Computed values

Within r2SCAN, SrLa5Zn6 (Cmmm) is found to have a TC of 35 K, a T_ord (mean field) of 51 K, a Weiss temperature of 46 K and a magnon band width of 228 meV. Within r²SCAN shifted to the HSE06 gap, GaMo4Te4S4 (F-43m) is found to have a static refractive index n(0) of 3.40, an ε∞ of 11.5, a refractive index n (λ = 589 nm) of 3.85, a threshold energy for direct absorption of 1 per micrometer of 1.07 eV, a calculated absorption threshold measured from the band-gap energy of 0.22 eV and a threshold energy for direct absorption of 10 per micrometer of 2.40 eV. Within r2SCAN, Mg2Co12P7 (P-6) is found to have a formation enthalpy of -0.53 eV/atom. Within r2SCAN, X1-Er2SiO5 is found to have an RMS atomic displacement (Er, a axis, 298 K) of 0.067 Å, an rms vibrational amplitude of Er in the b direction at 298 K of 0.063 Å, a 298 K rms displacement ⟨u_c²⟩^(1/2) of erbium atoms of 0.065 Å, an RMS atomic displacement (Si, a axis, 298 K) of 0.061 Å, an rms vibrational amplitude of Si in the b direction at 298 K of 0.059 Å and a 298 K rms displacement ⟨u_c²⟩^(1/2) of silicon atoms of 0.062 Å. LaZrCo2Ge2 (P-3m1) was studied in HSE06 (remark: doubtful: it includes the strain energy of another functional's geometry), where its formation enthalpy equals -0.52 eV/atom. Within r²SCAN+rVV10, N3SO2F (Cc) is found to have a net magnetization of 0.00 Bohr magnetons per atom. Within r2SCAN, Mg2Ti4CN (P-3m1) is found to have a Vzz(N) of -0.28 ×10²¹ V/m², an EFG asymmetry (N) of 0.00, a N quadrupolar coupling magnitude of 0.140 MHz and a frequency of the uppermost N NQR line of 0.105 MHz. Sn on Bi's site in kyawthuite (BiSbO4) (C2/c) was studied in r²SCAN with HSE06 band edges, where its donor level (0/+1) above Ev equals 1.64 eV, its donor level (0/+1) below Ec equals 2.65 eV, its acceptor level (−1/0) above Ev equals 2.39 eV and its acceptor level (−1/0) below Ec equals 1.90 eV. Within PBEsol, Rb2Au2SeS3 (Amm2) is found to have a formation enthalpy of -0.60 eV/atom. CrHf3Se8 (R-3m) (temperature: 600 K) was studied in r²SCAN+rVV10, where its median free path ℓ of the phonons that carry heat equals 39 nm, its κ-weighted median phonon speed equals 2.1 km/s and its τ_median of heat-conducting phonons equals 15 ps. Within PBEsol, Mo3Co4Sn2 (P-3m1) is found to have a DOS within ~0.2 eV of EF of 1.093 states/eV per atom, a spin polarisation of the electronic states near the Fermi level of -28.59 % and a maximum local spin moment of 1.327 μB. Within HSE06 + SOC, holes in Sr2AgCuSe2F2 (P-4m2) is found to have a maximum PF/τ at room temperature with a Seebeck coefficient of at least 100 μV/K in magnitude of 7.6 ×10¹⁰ W/(m K² s).